Computed values

## tetragonal Sc-Zr compound ScZr4 [I4/m]
HSE06 results
unit-cell volume (10 atoms): 235.3 Å³

## tetragonal Si3C [P-4m2]
LDA results
unit-cell volume: 56.78 Å³
number of formula units Z: 1

## tetragonal rubidium magnesium iodide Rb2MgI4 [I4/mmm]
BLYP results
unit-cell volume (14 atoms): 684.4 Å³

## PtCoAl3 [P21/m]
r2SCAN results
unit-cell volume: 146.5 Å³
number of formula units Z: 2
volume per atom: 14.65 Å³